Calculated properties

Crystal; Symmetry; Method; Co 3d PDOS at E_F (states/eV/Co atom); Zn 3d PDOS at E_F (states/eV/Zn atom); Ga 4s PDOS at E_F (states/eV/Ga atom); Ga 4p PDOS at E_F (states/eV/Ga atom)
Co3Zn2Ga2; R-3m; DFT (r2SCAN); 0.93; 0.018; 0.046; 0.21